Calculated properties

Formula, Symmetry, Functional, Result
orthorhombic Mg₃SSe₂, Immm, r2SCAN meta-GGA, unit-cell volume 233.0 Å³; number of formula units Z 2; volume per atom 19.42 Å³
rhombohedral AsBrEuSr, R3m, r²SCAN+rVV10, "unit-cell volume (hexagonal axes, 12 atoms) 373.8 Å³"
rhombohedral CoNiPdPtSi₈, R3m, r²SCAN+rVV10, "unit-cell volume (hexagonal axes, 36 atoms) 510.9 Å³"
Y2Sc4In3C3, C2/c, r2SCAN meta-GGA, unit cell volume 943.2 Å³; number of atoms in the cell 48
trigonal AlSbSi, P3m1, PET-MAD-S 1.6 (machine-learned potential), unit cell volume 157.5 Å³; number of atoms in the cell 6; volume per atom 26.25 Å³
UNpWB6, Pbam, r2SCAN meta-GGA, volume of the conventional unit cell 392.8 Å³; number of formula units Z 4
Ba4Ru3O10, Cmce, PBE0, volume of the conventional unit cell 996.2 Å³; number of formula units Z 4
chalcopyrite silver gallium selenide, -, HSE06+D3, cell volume (Z = 4) 383.4 Å³; volume per atom 23.96 Å³